First-principles data

1T-niobium disulfide by rev-vdW-DF2 → unit-cell volume 57.64 Å³, number of atoms in the cell 3, volume per atom 19.21 Å³
cubic Cu3Ni2 (space group P4132) by r2SCAN meta-GGA → unit-cell volume 225.4 Å³, number of atoms in the cell 20, volume per atom 11.27 Å³
rhombohedral GaBi2ScO6 (space group R3) by PET-OMat-S (machine-learned potential) → unit cell volume (hexagonal axes, Z = 3) 399.1 Å³, volume per atom 13.30 Å³
monoclinic Ti2GeSi (space group P21/m) by r2SCAN meta-GGA → cell volume V 122.7 Å³, number of formula units Z 2